Calculated properties

compound; symmetry; method; bulk modulus [GPa]
Mn2MgLi5N3S; Pc; DFT-r2SCAN; 73